Calculated properties

We ran r²SCAN+rVV10 on amorphous Si₀.₈₈₃N₀.₁₁₇:H (23 at.% H, 2.137 g/cm3) (remark: a learned potential made the glass) and found that its Young's modulus E is 90.808 GPa, its average CN is 3.872, its average bond distance is 2.249 Å, its formation energy per atom is 0.045 eV atom⁻¹ and its pressure is 0.168 GPa.
We ran r²SCAN on VCoP (Pnma, No. 62) and found that its elastic modulus is 353 GPa, its Poisson's coefficient ν is 0.22, its crystal density is 6.85 g/cc, its bulk modulus is 213 GPa, its Ranganathan–Ostoja-Starzewski anisotropy index is 0.11 and its bulk/shear modulus ratio is 1.48.
We ran r²SCAN on Ca₂CuZn₄Si₃ (P4̄m2, No. 115) and found that its elastic modulus is 101 GPa, its Poisson's coefficient ν is 0.29, its crystal density is 4.67 g/cc and its bulk modulus is 79.3 GPa.
When amorphous C:H (9 at.% H, 2.771 g/cm3) is calculated with r²SCAN+rVV10 (remark: a learned potential made the glass), the Young's modulus E is 497.100 GPa, the average CN is 3.454, the average bond distance is 1.492 Å, the formation energy per atom is 0.523 eV atom⁻¹ and the pressure is 10.651 GPa.